{"compound": "BaPr2Sc2O7", "space_group": "P42/mnm", "method": "r2SCAN", "average on-site harmonic force constant for barium [N/m]": 100, "average on-site harmonic force constant for praseodymium [N/m]": 212, "average on-site harmonic force constant for scandium [N/m]": 280, "average on-site harmonic force constant for oxygen [N/m]": 151}
{"compound": "Ag3Ge5P6", "space_group": "I-43m, no. 217", "method": "r2SCAN", "average on-site harmonic force constant for silver [N/m]": 63, "average on-site harmonic force constant for germanium [N/m]": 178, "average on-site harmonic force constant for phosphorus [N/m]": 179}
{"compound": "Nd2CoMnO6", "space_group": "P21/c", "method": "r2SCAN+U", "average on-site harmonic force constant for neodymium [N/m]": 199, "average on-site harmonic force constant for cobalt [N/m]": 208, "average on-site harmonic force constant for manganese [N/m]": 450, "average on-site harmonic force constant for oxygen [N/m]": 177}
{"compound": "BIT", "space_group": "Cc, no. 9", "method": "r2SCAN", "average on-site harmonic force constant for bismuth [N/m]": 173, "average on-site harmonic force constant for titanium [N/m]": 367, "average on-site harmonic force constant for oxygen [N/m]": 173}
{"compound": "Sc3IrO6", "space_group": "R-3, no. 148", "method": "r2SCAN", "average on-site harmonic force constant for scandium [N/m]": 248, "average on-site harmonic force constant for iridium [N/m]": 526, "average on-site harmonic force constant for oxygen [N/m]": 210}
{"compound": "CoPdF6", "space_group": "R-3, no. 148", "method": "r2SCAN+U", "average on-site harmonic force constant for cobalt [N/m]": 206, "average on-site harmonic force constant for palladium [N/m]": 719, "average on-site harmonic force constant for fluorine [N/m]": 145}
{"compound": "defect chalcopyrite CdGa2Se4", "space_group": "I-4", "method": "r2SCAN+rVV10", "average on-site harmonic force constant for cadmium [N/m]": 91, "average on-site harmonic force constant for gallium [N/m]": 158, "average on-site harmonic force constant for selenium [N/m]": 132}
{"compound": "Bi6SeO12", "space_group": "R-3, no. 148", "method": "r2SCAN", "average on-site harmonic force constant for bismuth [N/m]": 199, "average on-site harmonic force constant for selenium [N/m]": 466, "average on-site harmonic force constant for oxygen [N/m]": 145}
{"compound": "CaScRuO6", "space_group": "P-31c, no. 163", "method": "r2SCAN", "average on-site harmonic force constant for calcium [N/m]": 97, "average on-site harmonic force constant for scandium [N/m]": 199, "average on-site harmonic force constant for ruthenium [N/m]": 602, "average on-site harmonic force constant for oxygen [N/m]": 186}
{"compound": "HfZrRh2Sb2", "space_group": "R3m, no. 160", "method": "r2SCAN", "average on-site harmonic force constant for hafnium [N/m]": 189, "average on-site harmonic force constant for zirconium [N/m]": 188, "average on-site harmonic force constant for rhodium [N/m]": 185, "average on-site harmonic force constant for antimony [N/m]": 181}
{"compound": "SrMg3TiN4", "space_group": "Cm, no. 8", "method": "r2SCAN", "average on-site harmonic force constant for strontium [N/m]": 91, "average on-site harmonic force constant for magnesium [N/m]": 183, "average on-site harmonic force constant for titanium [N/m]": 432, "average on-site harmonic force constant for nitrogen [N/m]": 214}
{"compound": "TiFeCoAl", "space_group": "F-43m", "method": "r2SCAN", "average on-site harmonic force constant for titanium [N/m]": 230, "average on-site harmonic force constant for iron [N/m]": 223, "average on-site harmonic force constant for cobalt [N/m]": 207, "average on-site harmonic force constant for aluminum [N/m]": 194}
{"compound": "Ca3Fe2Si3O12", "space_group": "Ia-3d", "method": "r2SCAN+U", "average on-site harmonic force constant for calcium [N/m]": 150, "average on-site harmonic force constant for iron [N/m]": 253, "average on-site harmonic force constant for silicon [N/m]": 673, "average on-site harmonic force constant for oxygen [N/m]": 275}
{"compound": "La2Ni2In", "space_group": "P4/mbm, no. 127", "method": "r2SCAN", "average on-site harmonic force constant for lanthanum [N/m]": 75, "average on-site harmonic force constant for nickel [N/m]": 32, "average on-site harmonic force constant for indium [N/m]": 60}
{"compound": "MgAl2Si2", "space_group": "P-3m1", "method": "r2SCAN", "average on-site harmonic force constant for magnesium [N/m]": 39, "average on-site harmonic force constant for aluminum [N/m]": 125, "average on-site harmonic force constant for silicon [N/m]": 141}
{"compound": "GdTa3O9", "space_group": "C2/m, no. 12", "method": "r2SCAN", "average on-site harmonic force constant for gadolinium [N/m]": 179, "average on-site harmonic force constant for tantalum [N/m]": 485, "average on-site harmonic force constant for oxygen [N/m]": 237}
{"compound": "Ba3Sn2MoO9", "space_group": "C2/m", "method": "r2SCAN+U", "average on-site harmonic force constant for barium [N/m]": 111, "average on-site harmonic force constant for tin [N/m]": 408, "average on-site harmonic force constant for molybdenum [N/m]": 400, "average on-site harmonic force constant for oxygen [N/m]": 167}
{"compound": "Al4B6O15", "space_group": "R3", "method": "r2SCAN", "average on-site harmonic force constant for aluminum [N/m]": 355, "average on-site harmonic force constant for boron [N/m]": 642, "average on-site harmonic force constant for oxygen [N/m]": 417}
{"compound": "Ca3CoRhO6", "space_group": "P-1", "method": "r2SCAN+U", "average on-site harmonic force constant for calcium [N/m]": 116, "average on-site harmonic force constant for cobalt [N/m]": 123, "average on-site harmonic force constant for rhodium [N/m]": 609, "average on-site harmonic force constant for oxygen [N/m]": 169}
{"compound": "Ag2BeGeS4", "space_group": "I-4, no. 82", "method": "r2SCAN", "average on-site harmonic force constant for silver [N/m]": 47, "average on-site harmonic force constant for beryllium [N/m]": 120, "average on-site harmonic force constant for germanium [N/m]": 247, "average on-site harmonic force constant for sulfur [N/m]": 151}
{"compound": "Hf2N2S", "space_group": "P63/mmc, no. 194", "method": "r2SCAN", "average on-site harmonic force constant for hafnium [N/m]": 311, "average on-site harmonic force constant for nitrogen [N/m]": 275, "average on-site harmonic force constant for sulfur [N/m]": 133}
{"compound": "BaGeP2", "space_group": "I-42d, no. 122", "method": "r2SCAN+rVV10", "average on-site harmonic force constant for barium [N/m]": 62, "average on-site harmonic force constant for germanium [N/m]": 187, "average on-site harmonic force constant for phosphorus [N/m]": 134}
{"compound": "RuO2", "space_group": "P42/mnm", "method": "r2SCAN", "average on-site harmonic force constant for ruthenium [N/m]": 444, "average on-site harmonic force constant for oxygen [N/m]": 241}
{"compound": "CaYRh2Zn", "space_group": "Imm2, no. 44", "method": "r2SCAN", "average on-site harmonic force constant for calcium [N/m]": 83, "average on-site harmonic force constant for yttrium [N/m]": 80, "average on-site harmonic force constant for rhodium [N/m]": 86, "average on-site harmonic force constant for zinc [N/m]": 99}
{"compound": "ScCuGe", "space_group": "P-62m, no. 189", "method": "r2SCAN", "average on-site harmonic force constant for scandium [N/m]": 129, "average on-site harmonic force constant for copper [N/m]": 79, "average on-site harmonic force constant for germanium [N/m]": 153}
{"compound": "ScGa7N8", "space_group": "Cm", "method": "r2SCAN", "average on-site harmonic force constant for scandium [N/m]": 329, "average on-site harmonic force constant for gallium [N/m]": 286, "average on-site harmonic force constant for nitrogen [N/m]": 290}
{"compound": "Li2BaBe4O6", "space_group": "P4/ncc", "method": "r2SCAN", "average on-site harmonic force constant for lithium [N/m]": 79, "average on-site harmonic force constant for barium [N/m]": 125, "average on-site harmonic force constant for beryllium [N/m]": 255, "average on-site harmonic force constant for oxygen [N/m]": 248}
{"compound": "HgC3NH4Cl2", "space_group": "P-1", "method": "r2SCAN+rVV10", "average on-site harmonic force constant for nitrogen [N/m]": 614, "average on-site harmonic force constant for hydrogen [N/m]": 225, "average on-site harmonic force constant for mercury [N/m]": 121, "average on-site harmonic force constant for carbon [N/m]": 804, "average on-site harmonic force constant for chlorine [N/m]": 69}
{"compound": "La2MgNiO6", "space_group": "R-3, no. 148", "method": "r2SCAN+U", "average on-site harmonic force constant for lanthanum [N/m]": 174, "average on-site harmonic force constant for magnesium [N/m]": 203, "average on-site harmonic force constant for nickel [N/m]": 585, "average on-site harmonic force constant for oxygen [N/m]": 186}
{"compound": "PtSn3S8", "space_group": "R-3m, no. 166", "method": "r2SCAN+rVV10", "average on-site harmonic force constant for platinum [N/m]": 352, "average on-site harmonic force constant for tin [N/m]": 190, "average on-site harmonic force constant for sulfur [N/m]": 141}
{"compound": "Mg14CoVO16", "space_group": "Pmmm", "method": "r2SCAN+U", "average on-site harmonic force constant for magnesium [N/m]": 186, "average on-site harmonic force constant for cobalt [N/m]": 201, "average on-site harmonic force constant for vanadium [N/m]": 295, "average on-site harmonic force constant for oxygen [N/m]": 196}
{"compound": "ordered Hf0.5Zr0.5O2", "space_group": "I41md, no. 109", "method": "r2SCAN", "average on-site harmonic force constant for hafnium [N/m]": 340, "average on-site harmonic force constant for zirconium [N/m]": 323, "average on-site harmonic force constant for oxygen [N/m]": 204}